CaPd9Bi2 in P4/mmm | r²SCAN | elastic constant C11 180 GPa | elastic constant C12 106 GPa | elastic constant C13 108 GPa | elastic constant C33 172 GPa | elastic constant C44 56.9 GPa | elastic constant C66 51.1 GPa
K2EuSiSe5 in P21/c | r2SCAN+rVV10 | elastic constant C46 -1.5 GPa
Ga3AlP4 in I-42m | r²SCAN | elastic constant C11 141 GPa | elastic constant C12 62.7 GPa | elastic constant C13 62.7 GPa | elastic constant C33 141 GPa | elastic constant C44 71.2 GPa | elastic constant C66 71.2 GPa
copper(II) selenite in P21/c | r²SCAN | elastic constant C11 88.0 GPa | elastic constant C12 28.5 GPa | elastic constant C13 30.7 GPa | elastic constant C22 61.8 GPa | elastic constant C23 31.9 GPa | elastic constant C33 96.6 GPa
Y4MgGa12 in Im-3m | r²SCAN | elastic constant C11 109 GPa | elastic constant C12 57.7 GPa | elastic constant C44 44.5 GPa
distorted inverse spinel lithium copper vanadate | r²SCAN | elastic constant C11 266 GPa | elastic constant C12 80.1 GPa | elastic constant C13 76.3 GPa | elastic constant C22 223 GPa | elastic constant C23 71.8 GPa | elastic constant C33 95.5 GPa
LaPtGa in Pnma | r²SCAN | elastic constant C11 127 GPa | elastic constant C12 71.8 GPa | elastic constant C13 78.2 GPa | elastic constant C22 154 GPa | elastic constant C23 102 GPa | elastic constant C33 129 GPa
RuIr4 in I4/m | r²SCAN | elastic constant C11 666 GPa | elastic constant C12 207 GPa | elastic constant C13 244 GPa | elastic constant C33 631 GPa | elastic constant C44 289 GPa | elastic constant C66 251 GPa
YSc2IrO8 in Cmmm | r²SCAN | elastic constant C11 304 GPa | elastic constant C12 41.2 GPa | elastic constant C13 132 GPa | elastic constant C22 346 GPa | elastic constant C23 88.9 GPa | elastic constant C33 336 GPa
Y5SeS4 in C2/m | r²SCAN | elastic constant C44 40.4 GPa | elastic constant C55 59.4 GPa | elastic constant C66 87.3 GPa | elastic constant C15 -12.6 GPa | elastic constant C25 -29.7 GPa | elastic constant C35 42.7 GPa
HoCo4B in P6/mmm | r²SCAN | elastic constant C11 262 GPa | elastic constant C12 119 GPa | elastic constant C13 114 GPa | elastic constant C33 326 GPa | elastic constant C44 76.0 GPa
KSbP2Se6 in P21 | r2SCAN+rVV10 and r2SCAN | elastic constant C44 16.6 GPa | elastic constant C55 12.9 GPa | elastic constant C66 10.4 GPa | elastic constant C15 2.0 GPa | elastic constant C25 -0.5 GPa | elastic constant C35 2.7 GPa
barium orthotellurate in R-3 | r²SCAN | elastic constant C11 122 GPa | elastic constant C12 63.6 GPa | elastic constant C13 67.5 GPa | elastic constant C33 107 GPa | elastic constant C44 17.1 GPa | elastic constant C14 -0.8 GPa
C5H6N2O4 in P-1 | r2SCAN+rVV10 | elastic constant C11 21.4 GPa | elastic constant C12 12.7 GPa | elastic constant C13 8.6 GPa | elastic constant C22 50.9 GPa | elastic constant C23 12.3 GPa | elastic constant C33 42.4 GPa
LaPtGe2 in Cmcm | r²SCAN | elastic constant C11 154 GPa | elastic constant C12 82.2 GPa | elastic constant C13 63.3 GPa | elastic constant C22 179 GPa | elastic constant C23 82.5 GPa | elastic constant C33 174 GPa
Zr2PdGa3 in P63/mmc | r²SCAN | elastic constant C11 228 GPa | elastic constant C12 86.6 GPa | elastic constant C13 85.1 GPa | elastic constant C33 249 GPa | elastic constant C44 70.2 GPa